First-principles data

compound & space group & method & result \\
\hline
CaCuPu$_{2}$O$_{8}$ & Cmmm, no. 65 & r2SCAN shifted to the HSE06 gap & n$_{a}$(589 nm) 2.70; n$_{b}$(589 nm) 2.41; n (E ∥ c, λ = 589 nm) 3.75 \\
C$_{4}$H$_{12}$F$_{6}$N$_{10}$Si & P$\bar{1}$, no. 2 & r2SCAN+rVV10 shifted to the HSE06 gap & n at 589 nm along the indicatrix axis 39° from the crystallographic c axis 1.43; refractive index at 589 nm in a direction 36° from the a axis 1.69; refractive index at 589 nm in a direction 54° from the a axis 1.73 \\
Ag$_{2}$SnF$_{7}$ & C2/c, no. 15 & r2SCAN shifted to the HSE06 gap & refractive index at 589 nm in a direction 9° from the a axis 0.66; refractive index at 589 nm nearly normal to the ab plane 1.61; n$_{b}$(589 nm) 1.71 \\
SnNTe & P2$_{1}$/c, no. 14 & r2SCAN+rVV10 shifted to the HSE06 gap & n (E ∥ c, λ = 589 nm) 2.32; n$_{b}$(589 nm) 2.32; refractive index at 589 nm normal to the bc plane 3.41 \\